We ran HSE06 on MnPd2 (C2/m) (remark: not the ground state) and found that its magnetic moment is 4.81 μB/formula unit.
When tantalum iridium germanide (TaIrGe) (Pnma) is calculated with r2SCAN, the net moment is 0.00 μB per formula unit.
When hafnium vanadium tin sulfide (HfVSn2S8) (P3m1) is calculated with r2SCAN+D3(BJ) (remark: another spin order may be lower), the net moment per formula unit is 1.00 μB.
We ran r2SCAN on BaAlO2(O2) (P1) (remark: the magnetic order is undecided) and found that its magnetic moment is 0.50 μB/formula unit.
When the Fe-Pt compound Fe4Pt (I4/m) is calculated with HISS, the net magnetic moment is 12.23 μB/formula unit.
We ran PBEsol+U on chromium vanadium oxide (CrVO4) (P-42_1m) and found that its magnetic moment per formula unit is 3.0 μB.
When Cu8CoGa7O16 (P1) is calculated with r2SCAN (remark: the magnetic order is undecided), the net magnetic moment per formula unit is 4.00 μB.
When magnesium cobalt oxide (Mg3Co5O8) (Pm) is calculated with PBE (remark: not the ground state), the net magnetic moment is 15.00 μB/formula unit.
When CuBeSi (F-43m) is calculated with r2SCAN, the net magnetic moment per formula unit is 0.00 μB.
We ran r2SCAN+rVV10 on bismuth tantalum oxide (BiTa7O19) (P-6c2) and found that its total spin moment is 0.00 μB per formula unit.
When Sb3Te (R-3m) is calculated with r2SCAN, the total magnetic moment per formula unit is 0.00 μB.
When LaNiO6Br (P312) is calculated with LDA+U (remark: not the ground state), the net moment is 2.00 μB/formula unit.
We ran r2SCAN+rVV10 on MoPNSe3 (Pm) and found that its net moment per formula unit is 0.00 μB.
When Mg3ScHf8Ti4N16 (I4/mmm) is calculated with r2SCAN, the net moment is 0.00 μB/formula unit.
When cubic K2MnF6 is calculated with r2SCAN (remark: other calculations of this phase find no net moment), the magnetic moment is 3.00 μB per formula unit.
We ran HSE06 on NiAs2O6 (P-31m) (remark: other calculations of this phase find no net moment) and found that its magnetic moment is 2.00 μB per formula unit.
We ran r2SCAN on cesium thallium plutonium oxide (Cs4TlPu3O12) (C2/m) and found that its total magnetic moment per formula unit is 3.0 μB.
When the Mn-Fe-Co-Pt compound MnFe3Co3Pt (P4mm) is calculated with r2SCAN (remark: not the ground state), the magnetic moment per formula unit is 17.85 μB.
When Ba3NiSb2O9 (P-3m1) is calculated with r2SCAN+U, the net moment is 0.00 μB per formula unit.
We ran r2SCAN on the Mg-Y-Ru compound Mg2YRu2 (I4/mmm) (remark: other calculations of this phase find no net moment) and found that its total spin moment is 2.05 μB/formula unit.
When InSiAsO6 (P2/m) is calculated with HSE06, the magnetic moment is 0.00 μB/formula unit.
We ran PBEsol on copper aluminum fluoride (CuAlF6) (P3) (remark: another spin order may be lower) and found that its magnetic moment per formula unit is 0.67 μB.
We ran r2SCAN on rubidium sodium tungsten oxide (Rb3NaW2O8) (P-3m1) and found that its total magnetic moment is 0.00 μB per formula unit.
When ruthenium cobalt lead oxide (RuCoPbO6) (P-31c) is calculated with r2SCAN-L (remark: another spin order may be lower), the magnetic moment is 1.15 μB per formula unit.